Simulation summary

r2SCAN+rVV10 and r2SCAN run on BN (space group P-6m2) finished: elastic constant C11 = 932 GPa, elastic constant C12 = 206 GPa, elastic constant C13 = -0.9 GPa, elastic constant C33 = 38.2 GPa, elastic constant C44 = 6.5 GPa
r2SCAN+rVV10 run on InTe (indium monotelluride) (space group P-6m2, No. 187), at 300 K finished: lattice thermal conductivity along the a axis within a single 100 nm grain = 3.8 W/(m K), b-axis lattice thermal conductivity of a single 100 nm grain = 3.8 W/(m K), grain-interior phonon thermal conductivity parallel to c at 100 nm grain size = 0.60 W/(m K)
r2SCAN+U run on VGaSc2O6 (space group R3, No. 146) finished: 3d orbital population per Sc atom (occupied states) = 1.2, Sc 3d-band center vs. VBM (occupied states) = -4.36 eV, 4s orbital population per Ga atom (occupied states) = 0.5, Ga 4s-band center vs. VBM (occupied states) = -7.44 eV, 4p orbital population per Ga atom (occupied states) = 0.7, Ga 4p-band center vs. VBM (occupied states) = -5.42 eV
r²SCAN run on Pd3S8 (space group R-3, No. 148) finished: wavelength of the dip in reflectivity = 460 nm, reflectance at the dip minimum = 22 %
optPBE-vdW run on Cu5Ni2 (space group R-3m, No. 166) finished: volume per atom = 11.8 Å3/atom
r²SCAN run on Rb3VO3S (space group P21/m) finished: energy above hull (E_hull) = 0.0 meV atom⁻¹, cohesive energy (E_coh) = 4.46 eV/atom, volumetric mass density = 3.51 g/cc
r²SCAN run on ZnAuCu2Mg2Sc2 (space group P-4m2, No. 115) finished: average Sc Bader charge = 1.52 e, average Mg Bader charge = 1.56 e, average Cu Bader charge = -1.29 e, average Au Bader charge = -2.09 e, average Zn Bader charge = -1.47 e
r²SCAN run on Rh2IrSn4 (space group C2/m) finished: elastic constant C11 = 153 GPa, elastic constant C12 = 99.5 GPa, elastic constant C13 = 52.9 GPa, elastic constant C22 = 146 GPa, elastic constant C23 = 93.2 GPa, elastic constant C33 = 157 GPa
r2SCAN+rVV10 run on La4SiTe2Se (space group P2/m, No. 10) finished: reflectance (λ = 450 nm) = 28 %, reflectance (λ = 550 nm) = 26 %, reflectance (λ = 633 nm) = 26 %, reflectance (λ = 650 nm) = 26 %
r²SCAN run on Mn3YB2 (space group P6/mmm, No. 191) finished: wavelength of the dip in reflectivity = 390 nm, reflectance at the dip minimum = 39 %
HSE06 run on ordered Zr0.25Ti0.75Au (space group P4mm, No. 99) finished: theoretical band gap = 0.00 eV
HSE06 with spin–orbit coupling run on ZnCaBaTe3 (space group Cmcm, No. 63), mobile electrons finished: thermopower at 900 K for a doping level of 1e+18 cm⁻³ = -538 μV K⁻¹, thermopower at 900 K for a doping level of 1e+19 cm⁻³ = -342 μV K⁻¹, thermopower at 900 K for a doping level of 1e+20 cm⁻³ = -166 μV K⁻¹
r²SCAN run on MnNbTi4 (space group C2/m, No. 12) finished: magnetic moment per atom = 0.00 μB per atom
r²SCAN run on CaSiN2 (calcium silicon nitride) (space group I-42d, No. 122) finished: most intense Raman peak = 534 cm-1, percentage contribution of the strongest mode to the total integrated Raman intensity = 26, Raman efficiency dS/dΩ of the most intense line = 23 ×10⁻⁹ per cm per sr, spectrally integrated Raman efficiency (all bands) = 88 ×10⁻⁹ per cm per sr, orientationally averaged clamped-ion permittivity = 4.64
LDA run on CaSiF6 (space group R-3) finished: CBM effective mass = 0.55 m₀
r²SCAN run on silicon(111)/Er3Si5 interface finished: interface energy = 0.36 J m⁻²
LDA run on Al2SeS (space group P-3m1) (remark: without LO-TO splitting) finished: highest-frequency Γ mode without LO–TO splitting = 481 cm-1
r2SCAN+U run on MnTi2O4 (space group I41/a), (001) surface, ending in half a plane of Mn over 2 O, from the bulk band edges finished: surface electron affinity (EA) = 3.36 eV
r²SCAN run on In5PtSr (space group P4/mmm, No. 123) finished: maximum ρλ over the transport axes = 19.9 ×10⁻¹⁶ Ω m²
r2SCAN with HSE06 band edges run on In2Ra2O5 (space group Ima2, No. 46), In on the Ra site, in the growth that favours it most finished: ΔHf (EF = E_VBM + Eg/2) = 0.58 eV
r2SCAN+rVV10 shifted to the HSE06 gap run on C10H10O2S2 (space group P21, No. 4) finished: n(589 nm) at 35° from c = 1.85, RI at 589 nm (along b) = 1.85, n(589 nm) at 43° from the a axis = 2.00
r²SCAN run on ZnAu3Sr2Ge4 (space group P-4m2, No. 115) finished: resistivity temperature coefficient α at 300 K = 0.35 % per K, specific electrical resistance at 77 K = 6.4 μΩ·cm, lowest 8 nm nanowire resistivity among the three axes at 300 K = 41 μΩ·cm, 300 K current-weighted mean free path of conduction electrons = 6.4 nm, Drude scattering time τ at 300 K = 7.1 fs, carrier thermal conductivity at 300 K according to the Wiedemann–Franz law = 24 W/(m K)
r2SCAN+rVV10 run on GeTe (space group P3m1), sheet, 2 layers (remark: doubtful) finished: surface ionisation energy = 5.08 eV
r2SCAN+U run on vanadium dioxide(A) (space group P4/ncc, No. 130) finished: maximum spin moment within an atomic sphere = 0.73 Bohr magnetons, average spin splitting in the highest 1 eV of occupied states = 0.002 eV, mean spin-splitting energy over the first 1 eV of the unoccupied bands = 0.002 eV, energy by which the best altermagnetic configuration is favored over the best non-altermagnetic one = 0.2 meV per magnetic atom
r²SCAN run on Ni3Cu4Zn (space group C2/m), (101) surface finished: workfunction = 4.94 eV
r2SCAN+rVV10 run on MnBaSi (space group P4/nmm, No. 129) finished: modulus of rigidity = 24.3 GPa, Young modulus = 58.2 GPa, Poisson's coefficient ν = 0.20, volumetric mass density = 4.78 g/cc, incompressibility K = 30.8 GPa, A^U = 1.4
r2SCAN with HSE06 band edges run on BaSi2-type barium digermanide, Sb dopant on a Ge site, site 4c at 0.42 0.25 0.59, in the growth that favours it most finished: ΔHf (EF = E_VBM + Eg/2) = 0.50 eV
the study of adsorption in HSE06+D4 (starting from r2SCAN's structures) run on W3Lu2Ba6O18(0001) (space group R-3m, No. 166) finished: HSE06-D4 adsorption energy of OH = 2.24 eV
r²SCAN run on ScAgGe2 (space group P4/mmm) finished: average Sc Bader charge = 1.51 e, average Ag Bader charge = -0.32 e, average Ge Bader charge = -0.59 e
r²SCAN run on IrRhZrHf (space group F-43m, No. 216) finished: imaginary part of the interband dielectric function at 0.5 eV = 71, imaginary part of the interband dielectric function at 0.75 eV = 32, imaginary part of the interband dielectric function at 1 eV = 26, imaginary part of the interband dielectric function at 1.25 eV = 19, imaginary part of the interband dielectric function at 1.5 eV = 12, imaginary part of the interband dielectric function at 2 eV = 6.2
rVV10 run on ordered Hf0.5Zr0.5S0.75Se1.25 (space group P3m1, No. 156), +3% biaxial strain in the (0001) plane, other dimensions held (remark: without LO-TO splitting) finished: highest-frequency Γ mode without LO–TO splitting = 285 cm-1
r²SCAN run on Y6P5S (space group C2/m, No. 12) finished: 4d orbital population per Y atom (occupied states) = 2.0, 3p orbital population per P atom (occupied states) = 4.0, EF-referenced center of mass of the occupied P 3p partial DOS = -2.90 eV, 3p orbital population per S atom (occupied states) = 4.7, EF-referenced center of mass of the occupied S 3p partial DOS = -4.69 eV